Simulation summary

Crystal & Symmetry & Theory & Remark & Result \\
\hline
CuV2S4 & Fd-3m & AM05 & - & volume of the unit cell (Z = 8) 902.2 Å³ \\
Pt4Ag4Mg3Pb & Pmm2 & DFT-LDA & - & volume of the unit cell 212.4 Å³; number of formula units Z 1 \\
ordered PbS0.2Se0.6Te0.2 & R3m & DFT (PBEsol) & - & volume of the unit cell (hexagonal axes) 862.8 Å³; number of atoms in the cell 30 \\
Sc6AsN5 & P31m & HSE06 hybrid DFT & - & volume of the unit cell (Z = 1) 189.3 Å³ \\
ZrTiSe4 & P-4m2 & DFT (PBEsol) & - & volume of the unit cell 131.9 Å³; number of formula units Z 1; volume per atom 21.98 Å³ \\
K2PdS & P63/mmc & r2SCAN meta-GGA & - & volume of the unit cell 673.4 Å³; number of formula units Z 6 \\
Rb2Y3BO4N2 & R-3m & r2SCAN0 & - & volume of the unit cell (hexagonal axes) 572.8 Å³; number of atoms in the cell 36 \\
AgHgUBr6 & P-31c & r2SCAN+rVV10 & - & volume of the unit cell (18 atoms) 554.9 Å³ \\
TiSnS4 & P3m1 & DFT-LDA & - & volume of the unit cell (Z = 1) 119.8 Å³ \\
LaInSeTe & R3m & r2SCAN meta-GGA & - & volume of the unit cell (hexagonal axes, Z = 3) 417.9 Å³ \\
VNiB & Pnma & DFT (PBEsol) & - & volume of the unit cell (12 atoms) 111.7 Å³ \\
MoSi2O5(AsO4) & Ccce & r2SCAN+U & - & volume of the unit cell (104 atoms) 1348 Å³ \\
Y4Cr3O12 & R-3 & PBE+U & - & volume of the unit cell (hexagonal axes, 57 atoms) 639.5 Å³; volume per atom 11.22 Å³ \\
LiHo(CN2)2 & Pnma & r2SCAN+rVV10 & - & volume of the unit cell 421.1 Å³; number of formula units Z 4 \\
AgZnInTe3 & Cm & r2SCAN meta-GGA & - & volume of the unit cell 386.0 Å³; number of formula units Z 2 \\
Hg2BiCl & R3m & MACE-MPA-0 (machine-learned potential) & - & volume of the unit cell (hexagonal axes) 442.0 Å³; number of formula units Z 3; volume per atom 36.83 Å³ \\
HfZrTi2Se8 & P422 & MACE-MPA-0 (machine-learned potential) & - & volume of the unit cell 276.7 Å³; number of formula units Z 1 \\
ZrCu2Ge & P6_3/mmc & r2SCAN+SOC & - & volume of the unit cell 121.0 Å³; number of formula units Z 2; volume per atom 15.12 Å³ \\
Si4C3NF & Pnma & r2SCAN meta-GGA & - & volume of the unit cell 400.0 Å³; number of atoms in the cell 36; volume per atom 11.11 Å³ \\
beta-quartz SiO2 & - & DFT-LDA & - & volume of the unit cell 120.4 Å³; number of atoms in the cell 9 \\
VCrPt4 & C2/m & MACE-MPA-0 (machine-learned potential) & not the ground state & volume of the unit cell (Z = 2) 176.6 Å³ \\
ordered Ta0.4Nb0.6N & P-6m2 & DFT (PBEsol) & - & volume of the unit cell 106.4 Å³; number of atoms in the cell 10 \\
ZrSi2 & Cmcm & r2SCAN meta-GGA & - & volume of the unit cell 201.0 Å³; number of formula units Z 4 \\
VNi2S6 & C2/m & rVV10 & - & volume of the unit cell 322.0 Å³; number of formula units Z 2 \\